Computed values

HSE06+D3 run on ZnCu2SiTe2Se2 (space group C2, #5) finished: volume of the conventional unit cell = 366.4 Å³, number of atoms in the cell = 16, volume per atom = 22.90 Å³
r²SCAN+rVV10 run on C13H19NO3 (space group P21, #4) finished: conventional cell volume (72 atoms) = 572.4 Å³, volume per atom = 7.950 Å³